DFT results

BaCuP2O7 (P-1), at 300 K
functional: r2SCAN
frequency ω at which the normalized cumulative κ_L of 100 nm grains reaches 50%: 63 cm^-1
frequency ω at which the normalized cumulative κ_L of 100 nm grains reaches 90%: 284 cm^-1

trigonal Cs2SnAs2O6 (P-3m1, No. 164), T = 300 K
functional: r2SCAN
frequency ω at which the normalized cumulative κ_L of 100 nm grains reaches 50%: 103 cm^-1
frequency ω at which the normalized cumulative κ_L of 100 nm grains reaches 90%: 310 cm^-1

Li4Al3Ge3O12Br (P-43n), at 300 K
functional: r2SCAN
frequency ω at which the normalized cumulative κ_L of 100 nm grains reaches 50%: 58 cm^-1
frequency ω at which the normalized cumulative κ_L of 100 nm grains reaches 90%: 161 cm^-1

rhombohedral MgFe2SnO6 (R3, No. 146), T = 600 K
functional: r²SCAN+U
frequency ω at which the normalized cumulative κ_L of 100 nm grains reaches 50%: 89 cm^-1
frequency ω at which the normalized cumulative κ_L of 100 nm grains reaches 90%: 237 cm^-1

Mg4GeSi (R-3m), at 300 K
functional: r2SCAN
frequency ω at which the normalized cumulative κ_L of 100 nm grains reaches 50%: 111 cm^-1
frequency ω at which the normalized cumulative κ_L of 100 nm grains reaches 90%: 231 cm^-1

Y2Ni2O7 (Fd-3m), at 600 K
functional: r²SCAN+U
frequency ω at which the normalized cumulative κ_L of 100 nm grains reaches 50%: 106 cm^-1
frequency ω at which the normalized cumulative κ_L of 100 nm grains reaches 90%: 337 cm^-1

BaZn(CO3)F2 (P63/m), at 300 K
functional: r2SCAN
frequency ω at which the normalized cumulative κ_L of 100 nm grains reaches 50%: 60 cm^-1
frequency ω at which the normalized cumulative κ_L of 100 nm grains reaches 90%: 277 cm^-1

monoclinic AgMnV2O7 (C2, No. 5), T = 300 K
functional: r²SCAN+U
frequency ω at which the normalized cumulative κ_L of 100 nm grains reaches 50%: 106 cm^-1
frequency ω at which the normalized cumulative κ_L of 100 nm grains reaches 90%: 445 cm^-1

CuBSeS (I212121), at 300 K
functional: r2SCAN
frequency ω at which the normalized cumulative κ_L of 100 nm grains reaches 50%: 63 cm^-1
frequency ω at which the normalized cumulative κ_L of 100 nm grains reaches 90%: 161 cm^-1

ScAuGe (F-43m), at 300 K
functional: r2SCAN
frequency ω at which the normalized cumulative κ_L of 100 nm grains reaches 50%: 52 cm^-1
frequency ω at which the normalized cumulative κ_L of 100 nm grains reaches 90%: 95 cm^-1

orthorhombic MnSeO4 (Cmcm, No. 63), T = 600 K
functional: r²SCAN+U
frequency ω at which the normalized cumulative κ_L of 100 nm grains reaches 50%: 74 cm^-1
frequency ω at which the normalized cumulative κ_L of 100 nm grains reaches 90%: 208 cm^-1

orthorhombic ZnCrO4 (Cmcm, No. 63), T = 600 K
functional: r2SCAN
frequency ω at which the normalized cumulative κ_L of 100 nm grains reaches 50%: 83 cm^-1
frequency ω at which the normalized cumulative κ_L of 100 nm grains reaches 90%: 250 cm^-1